First-principles data

Formula	Space group	System	Method	TC (energy-mapping method) [K]
orthorhombic YMnFeO5	Pbam	transition: Curie	r2SCAN+U fit to orders, Monte Carlo	122